## Ag2 Mn1 Sn1 Te4 (I4̄2m)
r2SCAN+rVV10 results
net magnetic moment μ: 0.0 μ_B/atom

## NiMn2Te2 (Ibam)
r2SCAN+rVV10 results
net magnetic moment μ: 0.0 μ_B/atom

## Te2 Zr3 (I4/mmm)
r2SCAN+rVV10 results
net magnetic moment μ: 0.0 μ_B/atom

## Co1 Np1 O5 Sr1 (C2/c)
r2SCAN+U results
net magnetic moment μ: 0.5 μ_B/atom

## O8 Pt3 Zn2 (P4₃32)
hybrid DFT (HSE06) results
net magnetic moment μ: 0.0 μ_B/atom

## Al13 O21 Ta3 (P3̄)
DFT (r2SCAN) results
net magnetic moment μ: 0.0 μ_B/atom

## MoFe6Sb4 (I4/mmm)
DFT (r2SCAN) results
net magnetic moment μ: 1.5 μ_B/atom

## Fe2 Ni1 Pd3, (100) film, about 12 Å thick ({112} on the underlying tetragonal axes)
DFT (r2SCAN) results
net magnetic moment μ: 1.4 μ_B/atom

## Ag1 Fe1 O2 (P6₃/mmc), spins up-up-down-down
DFT (r2SCAN) results
net magnetic moment μ: 0.0 μ_B/atom

## Al1 Ge1 Te3 (P3̄1m)
DFT (r2SCAN) results
net magnetic moment μ: 0.0 μ_B/atom

## Al2 Co1 Ru1 (Fm3̄m)
DFT (r2SCAN) results
net magnetic moment μ: 0.0 μ_B/atom

## LaMn6Te8 (Fm-3m)
DFT (r2SCAN) results
remark: the magnetic order is undecided
net magnetic moment μ: 1.3 μ_B/atom

## Mg5Ni6Al (Immm)
DFT (r2SCAN) results
net magnetic moment μ: 0.1 μ_B/atom

## Mn3 Ti1 V1 Zr1 (P6₃mc)
DFT (r2SCAN) results
net magnetic moment μ: 0.6 μ_B/atom

## Au2 Mg1 Mn1 (P4/mmm)
DFT (r2SCAN) results
net magnetic moment μ: 0.0 μ_B/atom

## Ni1 Pt2 (Cmmm)
LDA (VWN) results
net magnetic moment μ: 0.3 μ_B/atom

## Sc2CrSbO8 (Cmmm)
r2SCAN+U results
net magnetic moment μ: 0.1 μ_B/atom

## Ag1 Mo3 O14 P2 (P2₁/m)
r2SCAN+U results
net magnetic moment μ: 0.1 μ_B/atom

## Cu1 F4 Sr1 (Pnma)
r2SCAN+rVV10 results
net magnetic moment μ: 0.0 μ_B/atom

## In5 Li1 Se8 (R3̄m)
DFT (r2SCAN) results
net magnetic moment μ: 0.0 μ_B/atom

## LuAlO3 (Pnma)
PBE0 results
net magnetic moment μ: 0.0 μ_B/atom

## Ba2O(O2) (P63/mmc)
DFT (r2SCAN) results
net magnetic moment μ: 0.0 μ_B/atom

## Co2 Pd2 Pt3 (C2/m), spins ferromagnetic
TM results
net magnetic moment μ: 0.8 μ_B/atom

## RbCuUSe3 (Cmcm)
r2SCAN+rVV10 results
net magnetic moment μ: 0.3 μ_B/atom